DFT results

Crystal, Space group, Functional, Result
1T-SnSe2, P-3m1, PET-MAD-S 1.6+D3(BJ) (machine-learned potential), volume of the conventional unit cell (Z = 1) 78.26 Å³
cubic Mg2ZrSnO6, "Fm-3m, no. 225", MACE-MPA-0 (machine-learned potential), volume of the conventional unit cell (Z = 4) 540.0 Å³
Zn3FeO4, C222, r2SCAN+U, volume of the conventional unit cell 190.2 Å³; number of atoms in the cell 16; volume per atom 11.89 Å³
monoclinic TiPt3Si4, "Pm, no. 6", r2SCAN, volume of the conventional unit cell 122.5 Å³; number of atoms in the cell 8
TaMo8, I4/mmm, PBEsol, volume of the conventional unit cell 280.3 Å³; number of atoms in the cell 18
CrMoN2, P-3m1, BLYP, volume of the conventional unit cell (Z = 1) 38.21 Å³
PbMgSSe, C2/m, PBEsol, volume of the conventional unit cell 437.5 Å³; number of atoms in the cell 16; volume per atom 27.34 Å³
rutile HfO2, P42/mnm, PBEsol, volume of the conventional unit cell 74.24 Å³; number of formula units Z 2
tetragonal Sr5CaZn4, "P4/mmm, no. 123", r2SCAN, volume of the conventional unit cell 330.4 Å³; number of formula units Z 1
trigonal Ag3IBr2, "P-3m1, no. 164", MACE-MPA-0 (machine-learned potential), volume of the conventional unit cell (Z = 1) 158.6 Å³
monoclinic Ca2WO5, "P21/c, no. 14", r2SCAN+U, volume of the conventional unit cell 411.5 Å³; number of formula units Z 4
cubic Li3PTe4, "P-43m, no. 215", r2SCAN, volume of the conventional unit cell (8 atoms) 315.3 Å³
monoclinic KAl2TaO6, "C2/m, no. 12", r2SCAN, volume of the conventional unit cell 436.0 Å³; number of atoms in the cell 40
monoclinic CuVO2, "C2/m, no. 12", r2SCAN+U, volume of the conventional unit cell 90.80 Å³; number of atoms in the cell 8
tetragonal WSi2, I4/mmm, PBEsol, volume of the conventional unit cell (6 atoms) 80.09 Å³
orthorhombic LaPt, "Cmcm, no. 63", LDA, volume of the conventional unit cell 189.9 Å³; number of atoms in the cell 8
tetragonal V2AuAl, "I4/mmm, no. 139", vdW-DF3-opt1, volume of the conventional unit cell (8 atoms) 113.7 Å³
monoclinic In3Al2P3Sb2, "Cm, no. 8", r2SCAN, volume of the conventional unit cell 541.5 Å³; number of atoms in the cell 20; volume per atom 27.07 Å³
ordered Hf0.5Zr0.5O2, "Pban, no. 50", MACE-MPA-0 (machine-learned potential), volume of the conventional unit cell (12 atoms) 138.5 Å³
cubic Na, "Im-3m, no. 229", MACE-MPA-0 (machine-learned potential), volume of the conventional unit cell (2 atoms) 73.23 Å³
trigonal InGaP2, "P3m1, no. 156", GFN1-xTB (tight binding), volume of the conventional unit cell 96.45 Å³; number of formula units Z 1
Ba2ScTaO6, P4/mmm, PBE, volume of the conventional unit cell (10 atoms) 143.2 Å³
cubic SrHg, "Pm-3m, no. 221", SCAN, volume of the conventional unit cell 60.92 Å³; number of formula units Z 1
orthorhombic BaYAuTe3, "Cmcm, no. 63", PET-OMat-S (machine-learned potential), volume of the conventional unit cell (24 atoms) 786.4 Å³
monoclinic ordered Sn0.5Ge0.5, "C2/m, no. 12", PET-OMAD-S (machine-learned potential), volume of the conventional unit cell (16 atoms) 455.4 Å³
orthorhombic Tl6Se2IBr, "Pmn21, no. 31", HSE06+D3, volume of the conventional unit cell 640.2 Å³; number of atoms in the cell 20
trigonal K3ClBr2, "P-3m1, no. 164", MACE-MPA-0 (machine-learned potential), volume of the conventional unit cell 215.2 Å³; number of formula units Z 1
orthorhombic Eu3In2P4, "Pnnm, no. 58", revPBE, volume of the conventional unit cell 469.3 Å³; number of formula units Z 2
hexagonal HfZrCSb, "P63mc, no. 186", HISS+SOC, volume of the conventional unit cell (Z = 2) 139.2 Å³
ZrOs2, P63/mmc, PBEsol, volume of the conventional unit cell (Z = 4) 196.9 Å³
orthorhombic Au4AlGa, "Pmc21, no. 26", r2SCAN, volume of the conventional unit cell 203.5 Å³; number of formula units Z 2
monoclinic LiSO3F, "C2/m, no. 12", r2SCAN, volume of the conventional unit cell 312.2 Å³; number of formula units Z 4